{"compound": "orthorhombic GaPdCaSr", "space_group": "Amm2", "method": "r²SCAN", "field gradient Vzz (Ga) [×10²¹ V/m²]": 5.64, "field gradient's asymmetry (Ga)": 0.34, "quadrupole coupling size (Ga) [MHz]": 23.3, "highest NQR line (Ga) [MHz]": 11.9}
{"compound": "tetragonal Zn3GeSb4", "space_group": "I-42m", "system": "neutral antisite Ge on the Zn sublattice (Ge_Zn) (site 1 of 2), 32-atom cell", "method": "r²SCAN+SOC", "density of states within about 0.4 eV of the Fermi level [states/eV per atom]": 0.375}
{"compound": "tetragonal Ru2CaSrSi2", "space_group": "P4mm", "method": "r²SCAN", "plasma frequency [eV]": 1.99, "rms Fermi velocity [×10⁵ m/s]": 3.21, "resistivity times mean free path [×10⁻¹⁶ Ω m²]": 42.2, "lowest plasma frequency [eV]": 1.36, "highest plasma frequency [eV]": 2.23, "resistivity times mean free path along best axis [×10⁻¹⁶ Ω m²]": 34.1}
{"compound": "cubic ordered Sr0.5Ca0.5Sn2", "space_group": "F-43m", "method": "r²SCAN", "mean Bader charge (Sr) [e]": 1.32, "mean Bader charge (Ca) [e]": 1.35, "mean Bader charge (Sn) [e]": -0.67}
{"compound": "orthorhombic Ti2YO5", "space_group": "Pmmn", "method": "r²SCAN+U", "electrons per atom (filled shells, Y 4d)": 1.1, "band centre from the Fermi level (filled shells, Y 4d) [eV]": -6.12, "electrons per atom (filled shells, Ti 3d)": 2.1, "band centre from the Fermi level (filled shells, Ti 3d) [eV]": -5.24, "electrons per atom (filled shells, O 2p)": 4.9, "band centre from the Fermi level (filled shells, O 2p) [eV]": -5.67}
{"compound": "orthorhombic IrNiCo", "space_group": "Imm2", "method": "r²SCAN", "mean Bader charge (Co) [e]": 0.40, "mean Bader charge (Ni) [e]": 0.15, "mean Bader charge (Ir) [e]": -0.55}
{"compound": "CrUS3", "space_group": "Pnma", "method": "r²SCAN", "nearest neighbours (Cr–S) [Å]": 2.40, "nearest neighbours (U–S) [Å]": 2.73}
{"compound": "orthorhombic NiCo6Ti5", "space_group": "Immm", "method": "r²SCAN", "nearest neighbours (Ti–Co) [Å]": 2.49, "nearest neighbours (Co–Ni) [Å]": 2.59}
{"compound": "monoclinic CrNdOS2", "space_group": "C2/m", "method": "HSE", "remark": "4f levels left out", "calculated least direct gap [eV]": 1.98}
{"compound": "trigonal Nb3TeS5", "space_group": "P31m", "system": "on the lattice of Zr3TeS5", "method": "mTASK", "density of states within about 0.2 eV of the Fermi level [states/eV per atom]": 0.787}
{"compound": "monoclinic Zn5S2SeTe2", "space_group": "Cm", "method": "SevenNet-0 (machine-learned potential)", "lowest optical phonon at the zone centre (negative if imaginary) [cm⁻¹]": 44.74}
{"compound": "LiNbO3-type lithium metatantalate", "system": "Sc replacing Ta (Sc_Ta), 1 in 14", "method": "r²SCAN", "net spin moment of the cell [μB]": 2, "largest spin moment on one atom [μB]": 0.525}
{"compound": "TiO2-II", "space_group": "Pbcn", "system": "In substituting for Ti, 1 in 16", "method": "HSE12", "calculated gap between filled and empty levels [eV]": 2.506, "net spin moment of the cell [μB]": 1, "largest spin moment on one atom [μB]": 0.480}
{"compound": "HgGa4P4Se", "space_group": "R3m", "system": "(0001) surface, ending in half a plane of Hg over Se, from the bulk band edges", "method": "HSE", "surface electron affinity [eV]": 3.59}
{"compound": "orthorhombic ordered CrAs0.25P0.75", "space_group": "Pmm2", "method": "r²SCAN", "mean Bader charge (Cr) [e]": 1.06, "mean Bader charge (As) [e]": -0.93, "mean Bader charge (P) [e]": -1.10}
{"compound": "monoclinic RuRhSe4", "space_group": "P21/c", "method": "r²SCAN", "colour CIELAB (L*)": 74, "colour CIELAB (a*)": -1, "colour CIELAB (b*)": -2, "colour CIELAB (C*)": 2}
{"compound": "tetragonal Al4Ga3CuBa2", "space_group": "P-4m2", "system": "neutral vacancy on the Al sublattice (V_Al), site 1d at 0 0 0.5, Al-rich", "method": "r²SCAN", "unrelaxed formation energy [eV]": 1.22, "change of net moment [μB]": 0.0}
{"compound": "monoclinic C18H13FO2", "space_group": "P21", "method": "r²SCAN+rVV10", "field gradient Vzz (F) [×10²¹ V/m²]": 27.3, "field gradient's asymmetry (F)": 0.16}
{"compound": "Ru2ZrAl", "space_group": "P4/mmm", "method": "r²SCAN", "electrons per atom (filled shells, Ru 4d)": 7.5, "band centre from the Fermi level (filled shells, Ru 4d) [eV]": -2.13, "electrons per atom (filled shells, Zr 4d)": 2.9, "band centre from the Fermi level (filled shells, Zr 4d) [eV]": -2.81, "electrons per atom (filled shells, Al 3p)": 2.1, "band centre from the Fermi level (filled shells, Al 3p) [eV]": -3.01}
{"compound": "rhombohedral Ca6N2Se3", "space_group": "R-3c", "system": "at 600 K", "method": "r²SCAN", "lattice thermal conductivity (a) [W/(m K)]": 1.2, "lattice thermal conductivity (b) [W/(m K)]": 1.2, "lattice thermal conductivity (c) [W/(m K)]": 2.0}
{"compound": "CrB-type calcium monosilicide", "space_group": "Cmcm", "method": "r²SCAN", "compliances at 0 K (S11) [1/TPa]": 10.8, "compliances at 0 K (S22) [1/TPa]": 11.1, "compliances at 0 K (S33) [1/TPa]": 8.74, "compliances at 0 K (S12) [1/TPa]": -2.49, "compliances at 0 K (S13) [1/TPa]": -1.91, "compliances at 0 K (S23) [1/TPa]": -1.86}
{"compound": "monoclinic Ba6SbB3S12", "space_group": "P21/c", "system": "on the r2SCAN+rVV10 structure", "method": "G0W0@r²SCAN, plus r²SCAN's shift by spin-orbit coupling", "calculated band gap [eV]": 3.96}
{"compound": "tetragonal RhWTaTi", "space_group": "P4mm", "method": "r²SCAN", "remark": "metallic, and in good metals electrons carry most of the heat", "bulk over shear modulus": 3.38, "longitudinal sound speed [km/s]": 4.84, "transverse sound speed [km/s]": 2.23, "mean sound speed [km/s]": 2.51, "Debye temperature [K]": 298, "minimum lattice thermal conductivity [W/(m K)]": 0.82}
{"compound": "CaZn3Fe8O16", "space_group": "C2", "system": "transition: Curie", "method": "HSE06 fit to orders, Monte Carlo", "Curie temperature by the fit to orders in HSE06 [K]": 245}
{"compound": "La2MgTiO6", "space_group": "P21/c", "system": "Ti vacancy", "method": "r²SCAN with HSE06 band edges", "remark": "further charges may be stable", "transition level above valence band (+3/+2) [eV]": 1.08, "transition level below conduction band (+3/+2) [eV]": 3.86, "transition level above valence band (+2/0) [eV]": 1.17, "transition level below conduction band (+2/0) [eV]": 3.77, "transition level above valence band (0/-2) [eV]": 1.48, "transition level below conduction band (0/-2) [eV]": 3.47}
{"compound": "rhombohedral Ag3K3As2", "space_group": "R-3m", "system": "vacancy on the Ag sublattice (V_Ag), in the growth that favours it most", "method": "r²SCAN+rVV10 with HSE06 band edges", "formation energy with Fermi level in mid gap [eV]": 1.12}
{"compound": "monoclinic In3Se2S2", "space_group": "C2/m", "method": "r²SCAN with the coupling to phonons", "Sommerfeld coefficient γ in r2SCAN, with any correction for spin-orbit coupling [mJ/(mol K²)]": 4.75}
{"compound": "tetragonal Co4BaGe6", "space_group": "I-42m", "method": "r²SCAN", "volume [Å³ per atom]": 16.1}
{"compound": "hexagonal ordered W0.8Mo0.2C", "space_group": "P-6m2", "method": "PET-OMAD-S (machine-learned potential)", "shear modulus (Hill average) [GPa]": 247.1, "Young's modulus (Hill average) [GPa]": 603.0, "elastic constant C11 [GPa]": 633.5, "elastic constant C12 [GPa]": 185.7, "elastic constant C13 [GPa]": 198.8, "elastic constant C33 [GPa]": 824.3}
{"compound": "hexagonal ordered Mg0.5Hg0.5O", "space_group": "P63/mmc", "method": "r²SCAN", "remark": "doubtful: two programs disagree under PBEsol", "calculated smallest direct gap [eV]": 2.274}
{"compound": "Zr2S", "space_group": "P63/mmc", "system": "at 10 GPa", "method": "rev-vdW-DF2", "density of states within about 0.2 eV of the Fermi level [states/eV per atom]": 0.436}
{"compound": "α-LiSiON", "method": "r²SCAN", "magnetic moment [μB per atom]": 0.00}